Calculated properties

When Sc7Pd39BeAlSn8 (space group Imm2) is calculated with r2SCAN meta-GGA, the cell volume V (Z = 2) is 1900 Å³.
We ran SevenNet-0+D3(BJ) (machine-learned potential) on BaSr4N2S2 (space group C2/m) and found that its volume of the unit cell is 463.6 Å³ and its number of atoms in the cell is 18.
When VMoGe4 (space group Cmmm) is calculated with r2SCAN meta-GGA, the volume of the conventional unit cell is 177.4 Å³ and the number of formula units Z is 2.
We ran DFT (PBEsol) on Al5Ga (space group Cmmm) and found that its unit cell volume (12 atoms) is 195.9 Å³.
We ran MACE-MPA-0 (machine-learned potential) on ordered BeS0.2Te0.8 (space group R3m) and found that its conventional cell volume (hexagonal axes) is 644.7 Å³, its number of atoms in the cell is 30 and its volume per atom is 21.49 Å³.
When CaAg2 (space group P6/mmm) is calculated with r2SCAN meta-GGA, the cell volume (Z = 1) is 70.53 Å³.
When TlTaBr5Cl3 (space group P1) is calculated with r2SCAN meta-GGA, the unit cell volume is 316.0 Å³, the number of formula units Z is 1 and the volume per atom is 31.60 Å³.
When L12 PtNi3 (space group Pm-3m) is calculated with DFT-LDA, the volume of the unit cell is 45.38 Å³, the number of atoms in the cell is 4 and the volume per atom is 11.34 Å³.
When Pb2HfTiO6 (space group Pmm2) is calculated with PBE+U, the unit cell volume is 140.2 Å³ and the number of formula units Z is 1.
We ran r²SCAN+rVV10 on VNi2Zn (space group P4/mmm) and found that its volume of the unit cell (Z = 1) is 45.85 Å³.
We ran DFT-LDA on Cs2In2As2O (space group C2/m) and found that its cell volume V (14 atoms) is 392.9 Å³.
We ran rev-vdW-DF2 on ordered Cs0.25Rb0.75I2 (space group Cm) and found that its volume of the conventional unit cell is 1256 Å³ and its number of atoms in the cell is 24.
We ran revPBE on Sr2SnBiP2 (space group P4mm) and found that its unit cell volume is 185.2 Å³ and its number of atoms in the cell is 6.
When KGaBr4 (potassium tetrabromogallate) (space group R3c) is calculated with r²SCAN+rVV10, the conventional cell volume (hexagonal axes, 108 atoms) is 3575 Å³.
We ran DFT (PBEsol) on Cs2MnS2 (space group Ibam) and found that its unit cell volume (Z = 4) is 633.8 Å³.
We ran r2SCAN meta-GGA on Ta5WMo6 (space group Immm) and found that its cell volume V is 395.3 Å³ and its number of atoms in the cell is 24.
We ran r²SCAN+D3(BJ) on VSn2Se6 (space group P-31m) and found that its volume of the conventional unit cell is 219.4 Å³ and its number of formula units Z is 1.
We ran DFT (PBEsol) on Ga2AlPAs2 (space group P3m1) and found that its conventional cell volume (6 atoms) is 131.3 Å³.
We ran DFT (PBEsol) on ordered Mg0.25Zn0.75O (space group Cm) and found that its unit-cell volume is 188.8 Å³ and its number of atoms in the cell is 16.
When MgCu14Si (space group Amm2) is calculated with r2SCAN meta-GGA, the unit-cell volume is 379.2 Å³, the number of formula units Z is 2 and the volume per atom is 11.85 Å³.
When NbMo2TaS8 (space group Imm2) is calculated with PBE+D3(BJ), the unit cell volume is 431.8 Å³ and the number of atoms in the cell is 24.
We ran SevenNet-l3i5 (machine-learned potential) on KCaAs (space group P4/nmm) and found that its unit-cell volume (6 atoms) is 203.0 Å³.
When Ca2BiNbO6 (space group I4/m) is calculated with MACE-MPA-0 (machine-learned potential), the unit-cell volume is 292.9 Å³ and the number of atoms in the cell is 20.
We ran r²SCAN+rVV10 on Y2SeS (space group R3m) and found that its volume of the unit cell (hexagonal axes, 12 atoms) is 269.8 Å³.
We ran r2SCAN meta-GGA on Tl3AcAs2O6 (space group P-3m1) and found that its conventional cell volume (Z = 1) is 240.1 Å³ and its volume per atom is 20.01 Å³.
We ran DFT (PBEsol) on KSmSe2 (space group R-3m) and found that its cell volume V (hexagonal axes) is 354.6 Å³ and its number of atoms in the cell is 12.
We ran r²SCAN+U on CsMgVF6 (space group Imma) and found that its volume of the conventional unit cell is 555.5 Å³, its number of formula units Z is 4 and its volume per atom is 15.43 Å³.
We ran r²SCAN+rVV10 on MgC20N2F28 (space group P-1) and found that its cell volume V is 572.2 Å³ and its number of atoms in the cell is 51.
When Ti5Zr (space group P-62m) is calculated with EAM (force field), the cell volume V is 111.5 Å³ and the number of atoms in the cell is 6.
When In4P3Sb (space group Amm2) is calculated with WC, the unit-cell volume is 438.5 Å³ and the number of formula units Z is 2.
When Ti2Rh (space group I4/mmm) is calculated with r2SCAN meta-GGA, the volume of the unit cell (Z = 2) is 91.20 Å³.
We ran r2SCAN meta-GGA on Co2Ni3Be4Si2 (space group Immm) and found that its unit cell volume is 214.9 Å³, its number of formula units Z is 2 and its volume per atom is 9.770 Å³.